At the rev-vdW-DF2 level, ScInAl4N6 (space group No. 8) shows a cell volume (Z = 2) of 286.1 Å³.
At the DFT-PBEsol level, LaLuNb2O8 (space group No. 82) shows a cell volume (24 atoms) of 305.7 Å³.